DFT results

| Compound | Space group | Functional | Result | experimental value |
|---|---|---|---|---|
| Fr₄USe₄ | I4̄2m | HSE06 | computed least direct gap 2.90 eV | - |
| VPt<sub>3</sub> | #221 | r2SCAN | largest atomic moment 1.69 μB; magnetisation 0.27 T; size of the spin polarisation at Fermi level 62 %; lead of parallel spins over the best other order 41 meV per magnetic atom | saturation moment per atom = 0.0253 μB (Cu3Au type, atomically ordered); VPt3 (phase not stated): ordered moment = 1 μB (for V, 1.7 K, atomically ordered) |
| CaZn2N2 | P-3m1 | PBEsol | volume 12 Å³ per atom | - |
| Y<sub>2</sub>ZrInC | #123 | r2SCAN | volume 22 Å³ per atom | - |